First-principles data

compound  symmetry  method  result
MgRh$_{2}$Tl  Cmmm  DFT-r2SCAN  unit cell volume (16 atoms) 258.9 Å³
rock-salt mercuric telluride  Fm-3m  DFT-r2SCAN  unit cell volume (Z = 4) 225.9 Å³; volume per atom 28.24 Å³
Y$_{2}$PtAl  P4/mmm  DFT-r2SCAN  unit cell volume (Z = 1) 89.14 Å³
Ba$_{5}$Sb$_{2}$OS  P4/mmm  MACE-MPA-0 (machine-learned potential)  unit cell volume (9 atoms) 336.9 Å³; volume per atom 37.44 Å³
Y$_{3}$As$_{2}$S  Immm  r²SCAN+rVV10  unit cell volume (12 atoms) 279.5 Å³
BiSbTe3  R3m  DFT (LDA)  unit cell volume (hexagonal axes, Z = 3) 483.8 Å³; volume per atom 32.25 Å³
WGe2  I4/mmm  DFT-PBE  unit cell volume 92.55 Å³; number of atoms in the cell 6
CsKH$_{2}$F$_{4}$  I422  PET-MAD-S 1.6+D3(BJ) (machine-learned potential)  unit cell volume 254.8 Å³; number of atoms in the cell 16
ferrous iodide (FeI$_{2}$)  P-3m1  rev-vdW-DF2  unit cell volume (3 atoms) 91.09 Å³
cubic perovskite calcium titanium oxide  -  PET-OMAD-S (machine-learned potential)  unit cell volume (Z = 1) 56.61 Å³
RuW$_{3}$O$_{8}$  Immm  DFT-r2SCAN  unit cell volume 264.1 Å³; number of atoms in the cell 24
Au$_{10}$InSn  C2/m  r²SCAN+SOC  unit cell volume 434.0 Å³; number of formula units Z 2
HfFe$_{2}$Sn  Fm-3m  DFT-r2SCAN  unit cell volume 233.8 Å³; number of atoms in the cell 16; volume per atom 14.62 Å³
Sr$_{2}$MgAg  P4/mmm  DFT-PBEsol  unit cell volume 126.5 Å³; number of formula units Z 1
GeTiO$_{4}$  Cmmm  DFT (LDA)  unit cell volume (12 atoms) 116.5 Å³
CdSiN2  R-3m  revTPSS  unit cell volume (hexagonal axes) 185.8 Å³; number of formula units Z 3; volume per atom 15.49 Å³